Crystal & Space group & Functional & Remark & Result \\
\hline
Cs3Ir2H9 & P63/mmc & r²SCAN & - & highest phonon frequency ω_max 2129 cm^-1; average phonon frequency 741 cm^-1; Debye temperature ΘD based on the mean phonon frequency ⟨ω⟩ 1422 K; max. phononic bandgap width 572 cm^-1; E_ZPE 137.8 meV per atom; heat capacity per unit mass at constant volume and 298 K 0.233 J g⁻¹ K⁻¹ \\
caesium lead fluoride & R3c & r²SCAN & - & highest phonon frequency ω_max 410 cm^-1; average phonon frequency 129 cm^-1; Debye temperature ΘD based on the mean phonon frequency ⟨ω⟩ 248 K; max. phononic bandgap width 29 cm^-1; E_ZPE 24.0 meV per atom; heat capacity per unit mass at constant volume and 298 K 0.300 J g⁻¹ K⁻¹ \\
Ca2ZrTiO6 & P21/c & r²SCAN & - & highest phonon frequency ω_max 789 cm^-1; average phonon frequency 335 cm^-1; Debye temperature ΘD based on the mean phonon frequency ⟨ω⟩ 643 K; max. phononic bandgap width 192 cm^-1; E_ZPE 62.3 meV per atom; heat capacity per unit mass at constant volume and 298 K 0.626 J g⁻¹ K⁻¹ \\
Ac₂GeCl₂ & P3̄m1 & r2SCAN+rVV10 & - & highest phonon frequency ω_max 203 cm^-1; average phonon frequency 121 cm^-1; Debye temperature ΘD based on the mean phonon frequency ⟨ω⟩ 233 K; max. phononic bandgap width 0 cm^-1; E_ZPE 22.6 meV per atom; heat capacity per unit mass at constant volume and 298 K 0.202 J g⁻¹ K⁻¹ \\
Ba2SnBiAs & P21/m & r2SCAN+rVV10 & may be too low, without LO-TO splitting & highest phonon frequency ω_max 222 cm^-1 \\
AgCaAs & P6̄2m & r²SCAN & may be too low, without LO-TO splitting & highest phonon frequency ω_max 238 cm^-1 \\
SnNaP & P6₃mc & r2SCAN+rVV10 & - & highest phonon frequency ω_max 326 cm^-1; average phonon frequency 166 cm^-1; Debye temperature ΘD based on the mean phonon frequency ⟨ω⟩ 319 K; max. phononic bandgap width 70 cm^-1; E_ZPE 30.9 meV per atom; heat capacity per unit mass at constant volume and 298 K 0.405 J g⁻¹ K⁻¹ \\
Bi2MgPdO6 & P21/c & r²SCAN & - & highest phonon frequency ω_max 629 cm^-1; highest zone-center longitudinal optical phonon frequency 619 cm^-1; average phonon frequency 314 cm^-1; Debye temperature ΘD based on the mean phonon frequency ⟨ω⟩ 602 K; max. phononic bandgap width 14 cm^-1; E_ZPE 58.4 meV per atom \\